Simulation summary

compound	space group	functional	permittivity at 633 nm (ε1)	permittivity at 633 nm (ε2)
Y-Pt-Au compound Y$_{2}$PtAu	No. 26	r2SCAN meta-GGA	-4.0	12
Y-Sc-Al compound Y$_{2}$ScAl$_{3}$	No. 123	r2SCAN meta-GGA	0.10	30
BaScNi$_{4}$P$_{4}$ (barium scandium nickel phosphide)	No. 123	r2SCAN meta-GGA	2.0	7.3
La$_{2}$Pd$_{3}$AuSb$_{4}$ (lanthanum palladium gold antimonide)	No. 115	r2SCAN meta-GGA	2.0	20
YCu2Al	R-3m	r2SCAN meta-GGA	-6.5	13
V2CAs	P63/mmc	r2SCAN meta-GGA	-2.2	20
Sc-Zr-Ru-Zn compound ScZrRuZn	No. 216	r2SCAN meta-GGA	3.9	17
Sr-Mg-Au compound Sr$_{3}$Mg$_{4}$Au$_{4}$	No. 71	r2SCAN meta-GGA	-13	11
Ti$_{2}$Mn$_{2}$RuIrSi$_{2}$	No. 115	r2SCAN meta-GGA	33	21
Nb-Pd-Sn compound NbPd$_{15}$Sn$_{4}$	No. 123	r2SCAN meta-GGA	-6.8	35
NbCoAl	P-62m	r2SCAN meta-GGA	7.4	31
Mg-Pd-In compound MgPdIn$_{4}$	No. 63	r2SCAN meta-GGA	-23	30
Ag2ZnGa2	Cmc21	r2SCAN meta-GGA	-18	23
Ti-Mn-Ga compound Ti$_{5}$Mn$_{2}$Ga	No. 139	r2SCAN meta-GGA	6.6	26
Y-Mg-Cu compound Y$_{3}$Mg$_{4}$Cu$_{2}$	No. 12	r2SCAN meta-GGA	-8.1	16
Ca2Pt6ZnB	R-3m	r2SCAN meta-GGA	0.74	20